- KHf5Ta2N8 [P-6m2]: r²SCAN magnetic moment 0.00 μB/atom
- monoclinic CaLaO₄ [Cm, No. 8]: r²SCAN magnetic moment 0.17 μB/atom
- stannite CdAg₂GeSe₄: HSE06 magnetic moment 0.00 μB/atom
- monoclinic Pb₂MgB₂O₆ [C2/m, No. 12]: r²SCAN magnetic moment 0.00 μB/atom